{"compound": "AlZrTe", "space_group": "Cmcm, No. 63", "method": "DFT-PBE", "unit cell volume [Å³]": 320.9, "number of atoms in the cell": 12}
{"compound": "NaLi2Sc6Nb3N12", "space_group": "Fmm2", "method": "DFT-PBEsol", "unit cell volume (96 atoms) [Å³]": 1043}
{"compound": "gallium oxide (Ga2O3)", "space_group": "C2/m, No. 12", "method": "MACE-MPA-0 (machine-learned potential)", "remark": "doubtful", "cell volume (30 atoms) [Å³]": 342.7}
{"compound": "AcFeGe2O7", "space_group": "P3121, No. 152", "method": "r²SCAN+U", "volume of the unit cell (Z = 6) [Å³]": 943.8, "volume per atom [Å³]": 14.30}
{"compound": "RbTl2PuCl6", "space_group": "P21/c, No. 14", "method": "r²SCAN+U", "conventional cell volume [Å³]": 678.8, "number of formula units Z": 2}
{"compound": "CuMg2O2Cl2", "space_group": "I4/mmm, No. 139", "method": "r²SCAN+rVV10", "unit-cell volume [Å³]": 209.7, "number of atoms in the cell": 14}
{"compound": "Fe8Si", "space_group": "R-3, No. 148", "method": "DFT-r2SCAN", "unit cell volume (hexagonal axes) [Å³]": 312.4, "number of atoms in the cell": 27}
{"compound": "HgZnSeTe", "space_group": "R3m", "method": "DFT-PBE", "volume of the conventional unit cell (hexagonal axes) [Å³]": 360.8, "number of atoms in the cell": 12}
{"compound": "NiAs-type manganese telluride", "method": "PET-OMat-S (machine-learned potential)", "remark": "doubtful: it relaxed to a cell whose proportions differ from the given one's by over 8%", "volume of the unit cell (Z = 2) [Å³]": 93.02, "volume per atom [Å³]": 23.25}
{"compound": "GdRu2Pb2", "space_group": "I4/mmm, No. 139", "method": "DFT-PBEsol", "volume of the conventional unit cell (10 atoms) [Å³]": 223.8}
{"compound": "MnCo2Zn", "space_group": "Fm-3m, No. 225", "method": "OFR2", "cell volume [Å³]": 176.2, "number of atoms in the cell": 16}
{"compound": "TaWMoP3", "space_group": "P3m1, No. 156", "method": "SevenNet-l3i5 (machine-learned potential)", "cell volume [Å³]": 90.82, "number of atoms in the cell": 6, "volume per atom [Å³]": 15.14}
{"compound": "YRu2GeC", "space_group": "Cmcm, No. 63", "method": "DFT-PBEsol", "cell volume [Å³]": 305.3, "number of formula units Z": 4}
{"compound": "RuPdAs", "space_group": "F-43m, No. 216", "method": "AM05", "cell volume (Z = 4) [Å³]": 185.8}
{"compound": "PtNiCu2", "space_group": "R3m, No. 160", "method": "EAM (force field)", "volume of the unit cell (hexagonal axes, 12 atoms) [Å³]": 146.3}
{"compound": "K2ThBr6", "space_group": "P21/c, No. 14", "method": "r²SCAN+rVV10", "conventional cell volume [Å³]": 639.9, "number of atoms in the cell": 18}
{"compound": "RuCo2CuAl4", "space_group": "R-3m, No. 166", "method": "DFT-PBEsol", "unit cell volume (hexagonal axes) [Å³]": 292.6, "number of formula units Z": 3}
{"compound": "Pd3B2", "space_group": "P63/mmc", "method": "DFT-r2SCAN", "unit-cell volume [Å³]": 119.2, "number of formula units Z": 2}
{"compound": "Bi2In2SO5", "space_group": "P1, No. 1", "method": "MACE-MPA-0 (machine-learned potential)", "unit cell volume [Å³]": 167.9, "number of formula units Z": 1}
{"compound": "IrNi2Si6", "space_group": "I4/mmm, No. 139", "method": "DFT-r2SCAN", "cell volume V (18 atoms) [Å³]": 246.8}
{"compound": "TiMoS2Se2", "space_group": "P3m1, No. 156", "method": "GFN1-xTB (tight binding)", "remark": "doubtful: it relaxed to a cell whose proportions differ from the given one's by over 8%", "unit-cell volume [Å³]": 112.5, "number of atoms in the cell": 6}
{"compound": "Zr4Ti4Ag3Hg", "space_group": "I4mm, No. 107", "method": "r²SCAN+SOC", "unit cell volume [Å³]": 464.4, "number of formula units Z": 2}
{"compound": "InGaSSe2", "space_group": "R3m", "method": "vdW-DF2", "conventional cell volume (hexagonal axes) [Å³]": 418.4, "number of formula units Z": 3}
{"compound": "TaNbO5", "space_group": "Pmc21, No. 26", "method": "LDA+U", "unit cell volume [Å³]": 222.0, "number of formula units Z": 2, "volume per atom [Å³]": 15.86}